When Ge1 Pt1 [No. 164] is calculated with PBEsol, the cell volume is 156.4 Å³ and the number of formula units Z is 4.
When Ba1 Hf1 Te2 [No. 59] is calculated with r2SCAN, the conventional cell volume (32 atoms) is 1137 Å³ and the volume per atom is 35.54 Å³.
We ran r2SCAN on HfTi3Co2Au2 [Cm] and found that its cell volume is 506.3 Å³ and its number of atoms in the cell is 32.
When Ag1 Au2 La1 Pd2 [No. 44] is calculated with HSE06, the volume of the unit cell is 233.9 Å³ and the number of atoms in the cell is 12.
When Ag1 Pt3 [No. 139] is calculated with WC, the volume of the unit cell is 124.0 Å³, the number of formula units Z is 2 and the volume per atom is 15.50 Å³.
We ran PBE+U on In1 Mn1 O6 V1 [No. 102] and found that its unit cell volume is 197.8 Å³ and its number of atoms in the cell is 18.
We ran LDA on Ge1 O4 Si1 [No. 65] and found that its volume of the unit cell (12 atoms) is 100.2 Å³.
We ran r2SCAN on FeGaS3 [P63mc] and found that its unit cell volume is 649.5 Å³, its number of formula units Z is 6 and its volume per atom is 21.65 Å³.
We ran LDA on CeS [Fm-3m] and found that its conventional cell volume is 172.5 Å³, its number of atoms in the cell is 8 and its volume per atom is 21.56 Å³.
We ran rMS-RPBEl on YPt2P2 [P4/nmm] and found that its volume of the unit cell (Z = 2) is 169.8 Å³.
We ran PBE on Ag3 Bi2 P1 S6 [No. 164] and found that its volume of the conventional unit cell is 251.1 Å³ and its number of atoms in the cell is 12.
We ran r2SCAN on Ag4 In3 Mg2 [No. 166] and found that its volume of the unit cell (hexagonal axes) is 546.8 Å³, its number of formula units Z is 3 and its volume per atom is 20.25 Å³.
When CaY2GaO [P4/mmm] is calculated with r2SCAN-L, the unit cell volume (5 atoms) is 103.4 Å³.
We ran HISS on Cr1 F3 O3 Rb3 [No. 146] and found that its volume of the unit cell (hexagonal axes, 30 atoms) is 538.3 Å³ and its volume per atom is 17.94 Å³.
We ran PET-MAD-S 1.6 (machine-learned potential) on O6 Sn1 Sr2 Ti1 [No. 87] and found that its unit-cell volume (20 atoms) is 252.0 Å³.
We ran PET-OMat-S (machine-learned potential) on In1 Rh2 Zr2 [No. 127] and found that its cell volume V (Z = 2) is 189.9 Å³.